Calculated properties

We ran WC on BaCu2Se2 (space group I4/mmm) and found that its formation energy is -0.92 eV per atom. When Th3N4 (space group R-3m) is calculated with r2SCAN+rVV10, the formation energy is -1.90 eV per atom. When it is measured, the formation enthalpy is -310 kcal/mol (298 K). We ran DFT (PBE) on CuAlF6 (space group P21/c) and found that its formation energy is -2.41 eV per atom. When Bi2PdO4 (space group I4mm) is calculated with r2SCAN+rVV10, the calculated band gap is 0.86 eV.